Calculated properties

formula	symmetry	theory	remark	result
Ge2As2S7	Pna21	r²SCAN	-	volume of the conventional unit cell (Z = 4) 1465 Å³
orthorhombic ErP5O14	-	r²SCAN	-	unit cell volume 984.0 Å³; number of atoms in the cell 80
Pd2GeSi	Pm	PET-OMat-S (machine-learned potential)	-	cell volume V 183.6 Å³; number of formula units Z 3; volume per atom 15.30 Å³
LiNbO2	R3m	r2SCAN+rVV10	-	volume of the conventional unit cell (hexagonal axes, 12 atoms) 114.4 Å³; volume per atom 9.530 Å³
MgMnTe2	P-3m1	HSEsol	-	cell volume V 100.1 Å³; number of formula units Z 1
SrCu2SiS4	P-42c	HSE	-	unit-cell volume 345.1 Å³; number of formula units Z 2
Y3CuSiS7	P63	r2SCANh	-	unit-cell volume 481.4 Å³; number of formula units Z 2
CsCrSnBi2	Pm	r²SCAN	-	unit-cell volume 570.1 Å³; number of formula units Z 3; volume per atom 38.01 Å³
Nb6MoRu	R-3m	r2SCAN+rVV10	-	unit cell volume (hexagonal axes, 24 atoms) 404.6 Å³
Ba2H3I	P-3m1	r2SCAN+rVV10	-	conventional cell volume (Z = 1) 139.3 Å³; volume per atom 23.22 Å³
La3SnO	C2/m	r2SCAN+rVV10	-	cell volume 582.0 Å³; number of formula units Z 4
LiNbOCl4	C2	r2SCAN+rVV10	-	unit-cell volume (14 atoms) 294.8 Å³
MgCd2HgTe4	Amm2	GGA-PBEsol	-	unit cell volume 544.6 Å³; number of formula units Z 2
CoRh2O4	Fd-3m	PBE+U	-	cell volume 635.0 Å³; number of formula units Z 8
LiNbO3-type FeScO3	R3c	r²SCAN	-	cell volume (hexagonal axes, 30 atoms) 324.6 Å³
TiTa2O4N2	P42/mnm	r²SCAN	-	unit cell volume (Z = 2) 204.5 Å³; volume per atom 11.36 Å³
MgSiCSe	R3m	LDA	-	conventional cell volume (hexagonal axes) 218.1 Å³; number of atoms in the cell 12
WN	Pnma	r²SCAN	-	cell volume (Z = 4) 81.24 Å³
AgIn2AsTe2	I-4m2	HSE12s	-	volume of the conventional unit cell 385.6 Å³; number of formula units Z 2; volume per atom 32.13 Å³
YNiAl2	Cmcm	BEEF-vdW	-	cell volume (16 atoms) 287.4 Å³; volume per atom 17.96 Å³
K2PtH4	I4/mmm	r²SCAN	-	volume of the unit cell (14 atoms) 253.9 Å³; volume per atom 18.13 Å³
K2FeFCl4	P4/mmm	SevenNet-0 (machine-learned potential)	not the ground state	unit cell volume 212.8 Å³; number of formula units Z 1; volume per atom 26.61 Å³
SiO2	P6322	PBEsol+D3(BJ)	-	unit cell volume (12 atoms) 176.9 Å³; volume per atom 14.74 Å³
Ga2HfO3	Cmcm	r²SCAN	-	cell volume 454.1 Å³; number of atoms in the cell 24
ScCr2AlO6	R3	rigid-ion Morse (force field)	-	unit cell volume (hexagonal axes, Z = 3) 298.3 Å³; volume per atom 9.945 Å³
CuPt-ordered InGaSb2	R3m	PET-OMAD-S (machine-learned potential)	-	conventional cell volume (hexagonal axes, 12 atoms) 379.0 Å³
LaYO3	R-3	GGA-PBEsol	-	conventional cell volume (hexagonal axes, Z = 6) 470.4 Å³
BaAgBr3	C2/m	r2SCAN+rVV10	-	unit cell volume 657.4 Å³; number of formula units Z 4
RbH2PO4	P2/m	r²SCAN	-	unit cell volume 79.36 Å³; number of formula units Z 1
TaRuAl	Imma	optPBE-vdW	-	volume of the conventional unit cell 186.2 Å³; number of atoms in the cell 12; volume per atom 15.52 Å³
spinel ZnIn2O4	Fd-3m	MACE-MPA-0 (machine-learned potential)	-	unit cell volume 740.2 Å³; number of formula units Z 8
Pd2ZnAl	Fm-3m	HISS	-	conventional cell volume (Z = 4) 225.5 Å³; volume per atom 14.09 Å³